DFT results

## Ni6In2Sn3Sb [Pmm2]
PBEsol+DMFT results
linear specific heat coefficient γ: 17.80 mJ/(mol K²)